First-principles data

Sc3Zr in P63/mmc
functional: DFT (PBE)
volume of the conventional unit cell (Z = 2): 192.8 Å³
volume per atom: 24.10 Å³

In₄TeSe₂S in Fmm2
functional: DFT (PBEsol)
unit cell volume: 866.9 Å³
number of atoms in the cell: 32
volume per atom: 27.09 Å³

HgCd₃Se₄ in P4̄3m
functional: HSE06+D3
unit-cell volume: 222.6 Å³
number of formula units Z: 1

DyCu2Ga2 in I4/mmm
functional: DFT (r2SCAN)
unit cell volume: 167.8 Å³
number of atoms in the cell: 10

TlSe-type InGaSe₂ in I4/mcm
functional: DFT (LDA)
unit cell volume: 385.6 Å³
number of formula units Z: 4

Y₃MnAl₃SiGe in P6̄
functional: MACE-MPA-0 (machine-learned potential)
unit cell volume (9 atoms): 176.1 Å³

SrCa₂Au₃ in P4/mmm
functional: MS-B86bl
unit cell volume: 152.9 Å³
number of formula units Z: 1

ZrIr2Si in Cmcm
functional: DFT (r2SCAN)
conventional cell volume: 248.2 Å³
number of formula units Z: 4

RhPtNi₂ in P4mm
functional: DFT (PBEsol)
unit cell volume: 49.64 Å³
number of formula units Z: 1
volume per atom: 12.41 Å³

Fr₂Mn₂Br₅Cl in Amm2
functional: DFT (r2SCAN)
remark: not the ground state
unit cell volume: 673.3 Å³
number of atoms in the cell: 20
volume per atom: 33.67 Å³

Y₅N₃F₄ in R3̄m
functional: r2SCAN+D4
unit cell volume (hexagonal axes): 504.0 Å³
number of formula units Z: 3

Sr₂Cu₄ZnGa₃ in P4̄m2
functional: DFT (r2SCAN)
volume of the conventional unit cell: 187.5 Å³
number of formula units Z: 1
volume per atom: 18.75 Å³